Formula	Space group	Theory	Remark	Result
VSbO5	C2/c	HISS	-	calculated bandgap energy 4.57 eV
calcium metatantalate	C2/m	DFT-r2SCAN	-	elastic tensor component C11 176 GPa; elastic tensor component C12 85.0 GPa; elastic tensor component C13 75.9 GPa; elastic tensor component C22 282 GPa; elastic tensor component C23 50.7 GPa; elastic tensor component C33 137 GPa
Sc6SnSe3	P21/m	DFT-r2SCAN	-	N(EF) 0.70 per eV per atom
MgAl4O7	C2/c	DFT-r2SCAN	has imaginary modes	phonon ω_min (imaginary modes negative) -29 cm⁻¹; maximum phonon wavenumber 995 cm⁻¹; highest longitudinal-optic mode frequency at the Brillouin zone centre 995 cm⁻¹